Calculated properties

Crystal & Functional & Remark & Insulator density [g/cm³] & Insulator's optical permittivity \\
\hline
B$_{0.9}$Ca$_{0.1}$O$_{1.45}$/GaSb & r2SCAN & a learned potential made the glass; this method failed its lab check & 1.731 & 2.032 \\
Ti$_{0.6}$Zr$_{0.4}$O$_{2}$/3C-SiC & r2SCAN & a learned potential made the glass; this method failed its lab check & 4.085 & 4.584 \\
amorphous Mg0.7Ti0.3O1.3 on GaN & r2SCAN & a learned potential made the glass & 3.207 & 3.449 \\
amorphous Si1O1.22N0.52 on monolayer MoS2 & r2SCAN & a learned potential made the glass; this method failed its lab check & 2.412 & 2.592 \\
amorphous Ge0.8Mg0.2O1.8 on 4H-SiC & r2SCAN & a learned potential made the glass & 3.689 & 2.677 \\